First-principles data

Task: estimate the DFT (PBE) result for ZB indium(III) arsenide.
Answer: theoretical VBM–CBM gap 0.0 eV
Experimentally, it has a band gap of 0.35 eV (298 K).

Q: What does evGW0 give for tetragonal CsAuCl3 perovskite (I4/mmm, tetragonal)?
A: The theoretical VBM–CBM gap is 1.2 eV.